DFT-r2SCAN run on YScGe2 (Amm2) finished: calculated band gap = 0.0 eV
DFT-HSE06 run on NaSH (R3m) finished: calculated band gap = 4.5 eV
DFT-PBE run on intermetallic NiAg (R-3m), uniaxial strain ∥ [0001]: +1% finished: calculated band gap = 0.0 eV
G0W0 with spin-orbit coupling run on Hg3Te2I2 (C2) finished: calculated band gap = 2.4 eV [measured: Hg3Te2I2 (C2/c): band gap = 1.93 eV (direct)]
DFT-HSE06 run on Sr2SiO6C (P2_1) finished: calculated band gap = 6.7 eV
DFT-PBEsol run on Al2CS (P3m1), (11-20) surface, 6.9 Å film finished: calculated band gap = 1.5 eV
DFT-HSE06 run on Zr3I2Br4 (Cm) finished: calculated band gap = 1.0 eV
an optimally tuned hybrid run on α-Al2O3 (R-3c) finished: calculated band gap = 9.9 eV [measured: band gap = 9.0 eV (sapphire, 300 K)]
DFT-HSE06 run on tetragonal KN3 (I4/mcm) finished: calculated band gap = 5.5 eV
DFT-r2SCAN run on rhodium tantalum oxide RhTaO4 (Cmmm) finished: calculated band gap = 0.0 eV
DFT-HSE06 run on barium manganese cadmium antimonide Ba3Mn2Cd4Sb6 (P-3m1) finished: calculated band gap = 0.7 eV
DFT-HSE06 run on BiBa4AsO (I4mm) finished: calculated band gap = 1.1 eV